Simulation summary

[r2SCAN meta-GGA] Zn3SeS2 (101) (space group No. 9), Zn3SeS2-terminated, with Zn3SeS2 beneath: mean surface energy = 0.50 J/m², mean tensile surface stress averaged over directions = 0.3 N/m
[r2SCAN meta-GGA] Sc3C4 (space group P4/mnc), (001) surface, ending in 4 Sc over C and, on the other side, ending in C over Sc5C4: mean surface energy = 1.78 J/m², mean tensile surface stress averaged over directions = 2.9 N/m
[r2SCAN+U] SnVO4 (110) (space group No. 65), O-terminated, with V beneath and, on the other side, O-terminated, with Sn beneath: mean surface energy = 1.33 J/m², filled surface states above valence top = 0.16 eV, mean tensile surface stress averaged over directions = 1.5 N/m
[r2SCAN+rVV10] Bi3S4 (001) (space group No. 12), Bi-terminated, with S beneath and, on the other side, S-terminated, with Bi beneath: mean surface energy = 0.32 J/m², mean tensile surface stress averaged over directions = 0.1 N/m
[r2SCAN+U] Mg7NiO8 (201) (space group No. 123), terminated by half a plane of Mg2O2, with Mg2O2 and MgNiO2 beneath: mean surface energy = 1.49 J/m², filled surface states above valence top = 0.55 eV, empty surface states below conduction bottom = 0.50 eV, mean tensile surface stress averaged over directions = 2.2 N/m
[r2SCAN meta-GGA] PtGeSe (021) (space group No. 29), Se-terminated, with Pt, Se, half a plane of Ge, Pt and Se beneath and, on the other side, Se-terminated, with Pt, half a plane of Ge, Se, Pt, 2 Ge and Se beneath: mean surface energy = 1.02 J/m², mean tensile surface stress averaged over directions = 0.7 N/m
[r2SCAN meta-GGA] Sr2Fe2OSe2F2 (101) (space group No. 139), Sr-terminated, with F beneath and, on the other side, FeO-terminated, with Sr beneath: mean surface energy = 0.82 J/m², empty surface states below conduction bottom = 0.29 eV, mean tensile surface stress averaged over directions = 0.8 N/m
[r2SCAN meta-GGA] Ba5Ta4O15 (space group P-3m1), (01-11) surface, ending in BaO over Ba and, on the other side, ending in Ba over O: mean surface energy = 1.00 J/m², filled surface states above valence top = 0.56 eV, mean tensile surface stress averaged over directions = 1.4 N/m
[r2SCAN meta-GGA] MgBeSn2P4 (101) (space group No. 82), terminated by half a plane of Mg, with P beneath: mean surface energy = 1.02 J/m², mean tensile surface stress averaged over directions = 0.9 N/m
[r2SCAN meta-GGA] BeAl2SiN4 (110) (space group No. 121), BeSiN2-terminated, with Al2N2 beneath and, on the other side, Al2N2-terminated, with BeSiN2 beneath: mean surface energy = 2.55 J/m², filled surface states above valence top = 0.65 eV, empty surface states below conduction bottom = 0.24 eV, mean tensile surface stress averaged over directions = -0.6 N/m
[r2SCAN+rVV10] AgNTe2 (001) (space group No. 65), N-terminated, with Te beneath and, on the other side, Te-terminated, with Ag beneath: mean surface energy = 0.065 J/m², cleavage energy = 8.2 meV/Å², mean tensile surface stress averaged over directions = 0.1 N/m
[r2SCAN meta-GGA] DyCu2Ge2 (001) (space group No. 139), Dy-terminated, with Ge beneath and, on the other side, Ge-terminated, with 2 Cu beneath: mean surface energy = 1.58 J/m², mean tensile surface stress averaged over directions = -0.4 N/m
[r2SCAN meta-GGA] Y3ScO6 (110) (space group No. 206), YO3-terminated, with 2 Y beneath and, on the other side, YO2-terminated, with Sc2O2 beneath: mean surface energy = 1.31 J/m², filled surface states above valence top = 0.39 eV, empty surface states below conduction bottom = 0.68 eV, mean tensile surface stress averaged over directions = 0.4 N/m
[r2SCAN meta-GGA] Sc3IrZn2 (space group Cmmm), (130) surface, ending in 3 Sc over IrZn2 and, on the other side, ending in IrZn2 over 3 Sc: mean surface energy = 1.81 J/m², mean tensile surface stress averaged over directions = 1.1 N/m
[r2SCAN meta-GGA] Ca2Ni7 (0001) (space group No. 166), Ni-terminated, with Ca beneath and, on the other side, Ca-terminated, with 3 Ni beneath: mean surface energy = 1.27 J/m², mean tensile surface stress averaged over directions = 2.5 N/m
[r2SCAN meta-GGA] ZnMnHfS4 (011) (space group No. 74), terminated by half a plane of S, with Zn beneath and, on the other side, terminated by half a plane of S, with S beneath: mean surface energy = 0.98 J/m², mean tensile surface stress averaged over directions = 0.0 N/m
[r2SCAN meta-GGA] Heusler DyPd2Sn (111), Pd-terminated, with Sn beneath and, on the other side, Dy-terminated, with Pd beneath: mean surface energy = 1.33 J/m², mean tensile surface stress averaged over directions = 2.9 N/m
[r2SCAN+rVV10] Ca4P2Te (110) (space group No. 122), terminated by half a plane of Te, with Ca beneath: mean surface energy = 0.92 J/m², empty surface states below conduction bottom = 0.82 eV, mean tensile surface stress averaged over directions = -0.4 N/m
[r2SCAN meta-GGA] LaSn2 (110) (space group No. 65), Sn-terminated, with La beneath and, on the other side, Sn-terminated, with Sn and La beneath: mean surface energy = 0.81 J/m², mean tensile surface stress averaged over directions = 1.2 N/m
[r2SCAN+U] Sc3WO7 (001) (space group No. 20), terminated by 2 O, with ScW beneath and, on the other side, Sc2O3-terminated, with 2 O beneath: mean surface energy = 1.15 J/m², filled surface states above valence top = 0.34 eV, mean tensile surface stress averaged over directions = 1.2 N/m